PBEsol predicts that Mn3Fe4 in C2/m (remark: another spin order may be lower) has a total spin moment per formula unit of 10.68 μB. TM predicts that FePd6Ir in P4/mmm (remark: doubtful; another spin order may be lower) has a net moment of 3.37 μB per formula unit. r2SCAN gives YMg2Ni in Cmcm a net magnetic moment of 0.00 μB/formula unit. r2SCAN+rVV10 gives Hg2W3MoSe6S2 in R-3m a magnetic moment of 0.00 μB/formula unit. r2SCAN+rVV10 predicts that CuZn2InSe4 in I-42m has a total magnetic moment of 0.00 μB per formula unit. r2SCAN predicts that Hf5Nb3 in C2/m has a total magnetic moment of 0.00 μB/formula unit. r2SCAN gives Cu2ZnGe in Fm-3m a total spin moment per formula unit of 0.00 μB. r2SCAN predicts that NdNiRuGe2 in P4/nmm (remark: 4f moments left out) has a total magnetic moment per formula unit of 0.00 μB. r2SCAN predicts that Fr4SeCl2 in Cmmm has a total spin moment per formula unit of 0.00 μB. r2SCAN gives BGO (Bi4Ge3O12) a total magnetic moment per formula unit of 0.00 μB. r2SCAN predicts that CrVO4-type PVO4 in Cmcm (remark: other calculations of this phase find no net moment) has a magnetic moment of 2.00 μB/formula unit. r2SCAN gives Pr5Co19B6 in P6/mmm (remark: 4f moments left out; the magnetic order is undecided) a total spin moment per formula unit of 18.81 μB. optB86b-vdW gives K2Sr2Sb4I3 in I4/mmm a magnetic moment of 0.00 μB/formula unit. r2SCAN predicts that CuNiS2 in P4_2/mmc has a net magnetic moment per formula unit of 0.00 μB. r2SCAN gives Ti5Nb in P-62m a magnetic moment of 0.00 μB/formula unit. r2SCAN+rVV10 gives Rb3Sc2CrTe6 in C2/m a total spin moment of 3.0 μB/formula unit. r2SCAN+rVV10 predicts that MgTh2N3I in P-3m1 has a magnetic moment per formula unit of 0.00 μB. r2SCAN predicts that Mg2CrTi3S8 in R-3m has a net moment per formula unit of 6.00 μB. LDA gives CoNi2 in Cmcm a magnetic moment of 2.83 μB per formula unit. HSE06 gives V2FeNi3 in P4/mmm (remark: another spin order may be lower) a total magnetic moment of 3.61 μB per formula unit. r2SCAN gives Na3CuC4 in I-4m2 a net moment per formula unit of 0.00 μB. r2SCAN predicts that Ca3Pd7As4 in C2/m has a magnetic moment of 0.00 μB/formula unit. r2SCAN+U gives LaBi11W4Te4O42 in P1 a magnetic moment per formula unit of 0.00 μB. r2SCAN+rVV10 predicts that B28O41Cl2 in C2 has a magnetic moment of 0.00 μB/formula unit.